According to isotropic Eliashberg theory in r2SCAN, Mo2B3 (space group P63/mmc, hexagonal) has a Tc from the isotropic Eliashberg equations using r2SCAN with any SOC correction applied of 9.6 K.

According to isotropic Eliashberg theory in r2SCAN, scandium dodecaboride (space group I-42m, tetragonal) (spin-orbit: if heavy) has a Tc from the isotropic Eliashberg equations using r2SCAN with any SOC correction applied of 2.4 K.

According to isotropic Eliashberg theory in r2SCAN, YZrB4 (space group P6/mmm, hexagonal) (spin-orbit: if heavy) has a Tc from the isotropic Eliashberg equations using r2SCAN with any SOC correction applied of 0.0 K.